Simulation summary

r2SCAN run on Ag2ScSn3Se6 (C2/m) finished: permittivity at 633 nm (ε1) = 17, permittivity at 633 nm (ε2) = 9.4
r2SCAN run on ordered YZn₂Ga₁.₅Al₀.₅ (P-4m2) finished: permittivity at 633 nm (ε1) = 2.6, permittivity at 633 nm (ε2) = 24
r2SCAN run on MnNi₃Ge₂ (P6₃/mmc) finished: permittivity at 633 nm (ε1) = -5.3, permittivity at 633 nm (ε2) = 18
r2SCAN run on Sc3InAl2 (P4/mmm) finished: permittivity at 633 nm (ε1) = 0.59, permittivity at 633 nm (ε2) = 17
r2SCAN run on Ti₄NbIn₃ (I4/mmm) finished: permittivity at 633 nm (ε1) = 3.2, permittivity at 633 nm (ε2) = 27
r²SCAN+rVV10 run on Ca₃Au₂Sb₂ (C2/m) finished: permittivity at 633 nm (ε1) = 5.9, permittivity at 633 nm (ε2) = 10
r2SCAN run on Ca₂HfRh₄As₃ (P-4m2) finished: permittivity at 633 nm (ε1) = 4.9, permittivity at 633 nm (ε2) = 16
r2SCAN run on CaScIn (P6₃/mmc) finished: permittivity at 633 nm (ε1) = -4.2, permittivity at 633 nm (ε2) = 17
r2SCAN run on ScHfZr₂O (P4/mmm) finished: permittivity at 633 nm (ε1) = -1.9, permittivity at 633 nm (ε2) = 24
r2SCAN run on ScCoIn5 (P4/mmm) finished: permittivity at 633 nm (ε1) = 6.3, permittivity at 633 nm (ε2) = 37
r2SCAN run on La₃Pt₃Zn (Cmcm) finished: permittivity at 633 nm (ε1) = -6.5, permittivity at 633 nm (ε2) = 16
r2SCAN run on Ra₂SrRuO₆ (Fm-3m) finished: permittivity at 633 nm (ε1) = 6.1, permittivity at 633 nm (ε2) = 3.0
r2SCAN run on Ba₄Pt₂Ag₅ (P2/m) finished: permittivity at 633 nm (ε1) = -0.57, permittivity at 633 nm (ε2) = 11
r2SCAN run on SrMgIr2Si (P4/nmm) finished: permittivity at 633 nm (ε1) = 5.1, permittivity at 633 nm (ε2) = 20
r2SCAN run on LaRh₂Ge₂ (P4/nmm) finished: permittivity at 633 nm (ε1) = -1.7, permittivity at 633 nm (ε2) = 12
r2SCAN run on NbPdPt (Cmcm) finished: permittivity at 633 nm (ε1) = 5.3, permittivity at 633 nm (ε2) = 21
r2SCAN run on Y3Mg (Immm) finished: permittivity at 633 nm (ε1) = -1.4, permittivity at 633 nm (ε2) = 22
r2SCAN run on Ca2Ir2Zn3 (C2/m) finished: permittivity at 633 nm (ε1) = -6.8, permittivity at 633 nm (ε2) = 13
r2SCAN run on Sc₂Mo₃Si₄ (P2₁/c) finished: permittivity at 633 nm (ε1) = 5.0, permittivity at 633 nm (ε2) = 21
r2SCAN run on NiAlAs (F-43m) finished: permittivity at 633 nm (ε1) = 13, permittivity at 633 nm (ε2) = 15
r2SCAN run on YGaAl2 (Cmcm) finished: permittivity at 633 nm (ε1) = 3.8, permittivity at 633 nm (ε2) = 25
r2SCAN run on La₂Ni₃Zn₂ (C2/m) finished: permittivity at 633 nm (ε1) = -1.4, permittivity at 633 nm (ε2) = 17
r2SCAN run on Sc₃Pd₁₂Bi (P4/mmm) finished: permittivity at 633 nm (ε1) = 13, permittivity at 633 nm (ε2) = 25
r2SCAN run on VMnFe2 (P4/mmm) finished: permittivity at 633 nm (ε1) = 6.0, permittivity at 633 nm (ε2) = 28